Computed values

## Ba3Sr (Cmcm)
DFT (r2SCAN) results
E_coh per atom: 1.97 eV atom⁻¹
calculated density: 3.31 g cm⁻³

## SrF (P4/nmm)
r2SCAN+rVV10 results
E_coh per atom: 4.59 eV atom⁻¹
calculated density: 3.32 g cm⁻³

## Ba6AgAu (R-3)
DFT (r2SCAN) results
E_coh per atom: 2.58 eV atom⁻¹
calculated density: 4.27 g cm⁻³

## V9Mo (C2/m)
DFT (r2SCAN) results
E_coh per atom: 4.80 eV atom⁻¹
calculated density: 6.76 g cm⁻³